GeNb2O7 in P21/c by r2SCAN+rVV10 -> conventional cell volume 433.6 Å³, number of atoms in the cell 40
AuTaWTe5 in P21/m, no. 11 by r2SCAN+rVV10 -> conventional cell volume 1809 Å³, number of atoms in the cell 64
BeBrCl in Ima2, no. 46 by PET-OMat-S+D3(BJ) (machine-learned potential) -> conventional cell volume 291.8 Å³, number of formula units Z 4
dilithium selenide (Li2Se) in I41md, no. 109 by r2SCAN -> conventional cell volume (36 atoms) 668.9 Å³, volume per atom 18.58 Å³